Calculated properties

Calculations on Pt2Te3 (space group R-3m) with PBEsol+SOC yield a phonon energy at which the cumulative resistivity at 77 K reaches 50% of its total of 10 meV.
With r2SCAN, we obtain for intermetallic MgTaRuRh (space group F-43m) a phonon energy at which the cumulative resistivity at 77 K reaches 50% of its total of 20 meV.
With r2SCAN, we obtain for PdTeI (space group P42/mmc) a phonon energy at which the cumulative resistivity at 77 K reaches 50% of its total of 6.0 meV.
With r2SCAN, we obtain for AgAl2 (space group P-3m1) a phonon energy at which the cumulative resistivity at 77 K reaches 50% of its total of 14 meV.
With PBEsol+SOC, we obtain for Nb2MoSn (space group P42/mmc) a phonon energy at which the cumulative resistivity at 77 K reaches 50% of its total of 20 meV.
With r2SCAN, we obtain for Ti4C3 (titanium carbide) (space group C2/m) a phonon energy at which the cumulative resistivity at 77 K reaches 50% of its total of 29 meV.
With r2SCAN, we obtain for NdNi2In (space group Pmma) a phonon energy at which the cumulative resistivity at 77 K reaches 50% of its total of 11 meV.
Calculations on Y3Rh3Ga8 (space group Immm) with r2SCAN yield a phonon energy at which the cumulative resistivity at 77 K reaches 50% of its total of 13 meV.